{"compound": "Pd", "space_group": "Fm-3m", "measured": "linear thermal expansion coefficient 12 10⁻⁶/K (fcc, 295 K), Grüneisen parameter 2.18 (at normal volume (V/V0 = 1)), heat capacity 25.5 J/(mol K) (fcc), standard entropy 8.9 cal/(mol K) (298 K)", "method": "PBEsol", "mean coefficient of linear thermal expansion at T = 300 K [10⁻⁶/K]": 10.29, "macroscopic Grüneisen parameter at 300 K": 2.208, "heat capacity at constant pressure (300 K) [J/(mol K)]": 25.60, "third-law entropy at 298.15 K [J/(mol K)]": 35.88}